{"compound": "Hf2RuTiO8", "space_group": "Cmmm", "method": "GGA-PBEsol", "formation energy per atom [eV/atom]": -2.78}
{"compound": "Ge4SSeTe2", "space_group": "R3m", "method": "GGA-PBEsol", "formation energy per atom [eV/atom]": 0.01}
{"compound": "C14H13N3O7", "space_group": "P-1", "method": "r2SCAN+rVV10", "formation energy per atom [eV/atom]": -0.26}
{"compound": "MgTi2CrIr2Al2", "space_group": "P-4m2, No. 115", "method": "r²SCAN", "formation energy per atom [eV/atom]": -0.70}
{"compound": "NaSr2InI5Br", "space_group": "P1, No. 1", "method": "PBEsol+D3", "remark": "doubtful: it includes the strain energy of another functional's geometry", "formation energy per atom [eV/atom]": -1.66}
{"compound": "KCuTeS3", "space_group": "Cmcm, No. 63", "method": "r²SCAN", "formation energy per atom [eV/atom]": -0.45}
{"compound": "LiTbO2", "space_group": "Pnma, No. 62", "method": "r²SCAN", "formation energy per atom [eV/atom]": -3.17}
{"compound": "SrB2O3(OH)2", "space_group": "P21, No. 4", "system": "spin polarisation off", "method": "r2SCAN+rVV10", "formation energy per atom [eV/atom]": -2.38}
{"compound": "SrMn2P2", "space_group": "P-3m1", "method": "r²SCAN", "remark": "doubtful: it relaxed to a cell whose proportions differ from the given one's by over 8%", "formation energy per atom [eV/atom]": -0.84}
{"compound": "Ti4Mn3Fe5", "space_group": "P-6m2, No. 187", "method": "r²SCAN", "formation energy per atom [eV/atom]": -0.15}
{"compound": "Ca8Rh2Ge", "space_group": "Cm, No. 8", "method": "r²SCAN", "formation energy per atom [eV/atom]": -0.31}
{"compound": "euclase (BeAlSiO4(OH))", "method": "rev-vdW-DF2", "formation energy per atom [eV/atom]": -2.70, "expt.": "formation enthalpy -2533 kJ/mol, or -2.9169 eV/atom (euclase, 298 K)"}
{"compound": "GaZrSe", "space_group": "P4/nmm", "method": "r²SCAN", "formation energy per atom [eV/atom]": -1.08}
{"compound": "GdMo5O8", "space_group": "P21/c, No. 14", "method": "r2SCAN+U", "formation energy per atom [eV/atom]": -1.99}
{"compound": "MgMnCl6", "space_group": "C2, No. 5", "method": "r2SCAN+U+rVV10", "formation energy per atom [eV/atom]": -1.42}
{"compound": "GaBiIn2S6", "space_group": "Cm, No. 8", "method": "rVV10", "formation energy per atom [eV/atom]": -0.57}
{"compound": "Sr4Ca2SnGeTe8", "space_group": "C2/m", "method": "GGA-PBEsol", "formation energy per atom [eV/atom]": -1.28}
{"compound": "Cs2VBr4I2", "space_group": "I4/mmm, No. 139", "method": "SevenNet-l3i5 (machine-learned potential)", "formation energy per atom [eV/atom]": -1.30}
{"compound": "Al2SSe2", "space_group": "I41md", "method": "PBEsol+D3(BJ)", "remark": "doubtful: it includes the strain energy of another functional's geometry", "formation energy per atom [eV/atom]": -0.82}
{"compound": "Ag2Au3In", "space_group": "C2", "method": "r²SCAN", "formation energy per atom [eV/atom]": -0.12}
{"compound": "ScHf2Ag", "space_group": "Pmma, No. 51", "method": "r²SCAN", "formation energy per atom [eV/atom]": -0.09}
{"compound": "Ni15Zn4Sn", "space_group": "P4/mmm, No. 123", "method": "r²SCAN", "formation energy per atom [eV/atom]": -0.10}
{"compound": "K2Au2ZrTe4", "space_group": "C222, No. 21", "method": "WC", "remark": "doubtful: it includes the strain energy of another functional's geometry", "formation energy per atom [eV/atom]": -0.58}
{"compound": "CsLuCdTe3", "space_group": "Cmcm", "method": "r2SCAN+rVV10", "formation energy per atom [eV/atom]": -1.24}
{"compound": "LaCuZn2Si", "space_group": "Imm2, No. 44", "method": "r²SCAN", "formation energy per atom [eV/atom]": -0.48}
{"compound": "hexagonal lithium phosphide", "space_group": "P63/mmc, No. 194", "method": "r²SCAN", "formation energy per atom [eV/atom]": -0.80}
{"compound": "SrCaTi2O6", "space_group": "R3, No. 146", "method": "MS-B86bl", "formation energy per atom [eV/atom]": -3.01}
{"compound": "ScNiB3", "space_group": "Cmcm, No. 63", "method": "r²SCAN", "formation energy per atom [eV/atom]": -0.60}
{"compound": "Ni3Rh", "space_group": "Pm-3m", "method": "HSE", "formation energy per atom [eV/atom]": -0.10}
{"compound": "YAuP", "space_group": "P-6m2, No. 187", "method": "GGA-PBEsol", "formation energy per atom [eV/atom]": -1.02}
{"compound": "InGaAlTe4", "space_group": "I-4", "method": "GGA-PBEsol", "formation energy per atom [eV/atom]": -0.26}
{"compound": "TaMoRhPt", "space_group": "Pmmm, No. 47", "method": "BEEF-vdW", "formation energy per atom [eV/atom]": -0.44}